DFT results

With r2SCAN+U, we obtain for Zn2NiMn3O8 (C2/m, monoclinic) a C11 of 283 GPa, a C12 of 140 GPa, a C13 of 115 GPa, a C22 of 276 GPa, a C23 of 124 GPa and a C33 of 311 GPa.
With r2SCAN meta-GGA, we obtain for La4YIn5 (P4/mmm, tetragonal) a C11 of 66.5 GPa, a C12 of 45.5 GPa, a C13 of 47.5 GPa, a C33 of 64.7 GPa, a C44 of 39.1 GPa and a C66 of 44.1 GPa.
With r2SCAN meta-GGA, we obtain for NdCuIn (P-62m, hexagonal) a C11 of 111 GPa, a C12 of 37.1 GPa, a C13 of 72.6 GPa, a C33 of 87.5 GPa and a C44 of 48.5 GPa.
With r2SCAN meta-GGA, we obtain for NdPtIn (P-62m, hexagonal) a C11 of 144 GPa, a C12 of 74.8 GPa, a C13 of 89.4 GPa, a C33 of 122 GPa and a C44 of 46.3 GPa.
With r2SCAN+U, we obtain for MnWMoO6 (Pc, monoclinic) a C46 of -0.2 GPa.
With r2SCAN meta-GGA, we obtain for Sc2Co3Si (P63/mmc) a C11 of 261 GPa, a C12 of 125 GPa, a C13 of 63.2 GPa, a C33 of 225 GPa and a C44 of 51.0 GPa.
With r2SCAN meta-GGA, we obtain for YAl4 (Imma, orthorhombic) a C11 of 165 GPa, a C12 of 44.0 GPa, a C13 of 41.2 GPa, a C22 of 138 GPa, a C23 of 37.9 GPa and a C33 of 187 GPa.
Calculations on Ca2AgO2(AsO4) (Cmc21, orthorhombic) with r2SCAN meta-GGA yield a C44 of 22.2 GPa, a C55 of 47.5 GPa and a C66 of 4.1 GPa.